Formula & Space group & Functional & Remark & Result \\
\hline
MoCo$_{4}$Al$_{5}$ & P4/mmm & PET-OMat-S (machine-learned potential) & - & volume of the conventional unit cell (10 atoms) 123.2 Å³; volume per atom 12.32 Å³ \\
La$_{3}$RhAuO & P2$_{1}$/m & r2SCAN & - & volume of the conventional unit cell 324.5 Å³; number of formula units Z 2 \\
TiSbTe$_{4}$ & C2/m & r2SCAN+rVV10 & - & volume of the conventional unit cell (96 atoms) 2930 Å³; volume per atom 30.52 Å³ \\
Zn2HfGeO6 & R3 & PBEsol & - & volume of the conventional unit cell (hexagonal axes, Z = 3) 314.4 Å³ \\
SmVO4 & P6222 & r2SCAN & - & volume of the conventional unit cell (18 atoms) 299.7 Å³ \\
ordered Cd$_{0.8}$Hg$_{0.2}$S & I$\bar{4}$m2 & Stillinger-Weber (force field) & - & volume of the conventional unit cell 497.9 Å³; number of atoms in the cell 20; volume per atom 24.89 Å³ \\
LiBS$_{2}$O$_{8}$ & C2 & PBE & - & volume of the conventional unit cell 296.4 Å³; number of atoms in the cell 24; volume per atom 12.35 Å³ \\
Cs$_{4}$RhO$_{4}$ & I4/m & r2SCAN & not the ground state & volume of the conventional unit cell 444.4 Å³; number of atoms in the cell 18; volume per atom 24.69 Å³ \\